Simulation summary

According to r²SCAN, monoclinic UMg2Na3S6 (C2/m, monoclinic) has an E_above_hull of 0.0 meV per atom, a crystal binding energy relative to isolated atoms of 4.13 eV atom⁻¹, a theoretical density of 3.66 g/cm^3 and a ΔH_f (incl. SOC) of -1.648 eV atom⁻¹.
According to r2SCAN+rVV10, monoclinic C5H4N2O5Pb (P21/c, monoclinic) has an E_above_hull of 121 meV per atom, a crystal binding energy relative to isolated atoms of 5.14 eV atom⁻¹, a theoretical density of 3.50 g/cm^3 and a ΔH_f (incl. SOC) of -0.714 eV atom⁻¹.
According to r2SCAN+rVV10, rhombohedral SmHCl2 (R3m, rhombohedral) (remark: 4f levels left out) has an E_above_hull of 0.0 meV per atom and a theoretical density of 4.48 g/cm^3.
According to r²SCAN, trigonal Ce2ONCl (P3m1, trigonal) has an E_above_hull of 27 meV per atom, a crystal binding energy relative to isolated atoms of 6.08 eV atom⁻¹ and a theoretical density of 5.72 g/cm^3.